{"formula": "AsHfLa", "sg": "P4/nmm", "xc": "PET-MAD-S 1.6 (machine-learned potential)", "cell volume V (Z = 2) [Å³]": 145.7}